DFT results

crystal, symmetry, theory, effective mass of holes at 26° to the ac-plane normal [mₑ], hole effective mass m_h* at 11° from the (001) normal [mₑ], effective mass of holes at 7° to the a-axis [mₑ]
Li8TaO6, P-1, r2SCAN, 6.5, 19, 35